DFT results

In0.5625Al0.4375As/In0.6875Ga0.3125As on InP(001) / HSE06+SOC / ΔE_c (In0.6875Ga0.3125As relative to In0.5625Al0.4375As): -0.548 eV / ΔE_v (In0.5625Al0.4375As relative to In0.6875Ga0.3125As): -0.268 eV / calculated E_g(In0.5625Al0.4375As): 1.29 eV / calculated E_g(In0.6875Ga0.3125As): 0.477 eV
GaP0.9375Sb0.0625/GaP0.8125Sb0.1875 on GaP(001) / HSE06+SOC / ΔE_c (GaP0.8125Sb0.1875 relative to GaP0.9375Sb0.0625): -0.086 eV / ΔE_v (GaP0.9375Sb0.0625 relative to GaP0.8125Sb0.1875): -0.366 eV / calculated E_g(GaP0.9375Sb0.0625): 1.892 eV / calculated E_g(GaP0.8125Sb0.1875): 1.440 eV
Cd0.875Hg0.125S/Mg0.1875Cd0.8125S heterostructure (substrate: InP(001)) / HSE06+SOC / ΔE_c (Mg0.1875Cd0.8125S relative to Cd0.875Hg0.125S): 0.400 eV / ΔE_v (Cd0.875Hg0.125S relative to Mg0.1875Cd0.8125S): 0.197 eV / calculated E_g(Cd0.875Hg0.125S): 1.835 eV / calculated E_g(Mg0.1875Cd0.8125S): 2.433 eV
LaScO3/BaTiO3 heterostructure (substrate: BaTiO3(001)) / a dielectric-dependent hybrid+SOC (remark: this method failed a lab check: barrier for electrons) / ΔE_c (BaTiO3 relative to LaScO3): -2.801 eV
β-In0.25Al0.75GaO3/β-Ga1.25Al0.75O3 heterostructure (substrate: β-Ga2O3(001)) / a dielectric-dependent hybrid+SOC / ΔE_c (β-Ga1.25Al0.75O3 relative to β-In0.25Al0.75GaO3): 0.207 eV / calculated E_g(β-In0.25Al0.75GaO3): 5.496 eV / calculated E_g(β-Ga1.25Al0.75O3): 5.714 eV
Ge0.53125Si0.46875/Ge heterostructure (substrate: Ge(001)) / HSE06+SOC / ΔE_c (Ge relative to Ge0.53125Si0.46875): 0.305 eV / ΔE_v (Ge0.53125Si0.46875 relative to Ge): -0.270 eV / calculated E_g(Ge0.53125Si0.46875): 0.681 eV / calculated E_g(Ge): 0.716 eV
Ga0.25In0.75As/In0.125Al0.875As0.25Sb0.75 heterostructure (substrate: InAs(110)) / HSE06+SOC / ΔE_c (In0.125Al0.875As0.25Sb0.75 relative to Ga0.25In0.75As): 1.38 eV / ΔE_v (Ga0.25In0.75As relative to In0.125Al0.875As0.25Sb0.75): -0.105 eV / calculated E_g(Ga0.25In0.75As): 0.174 eV / calculated E_g(In0.125Al0.875As0.25Sb0.75): 1.45 eV
GaAs/Ga0.875In0.125As heterostructure (substrate: GaAs(001)) / HSE06+SOC / ΔE_c (Ga0.875In0.125As relative to GaAs): -0.151 eV / ΔE_v (GaAs relative to Ga0.875In0.125As): -0.064 eV / calculated E_g(GaAs): 1.304 eV / calculated E_g(Ga0.875In0.125As): 1.089 eV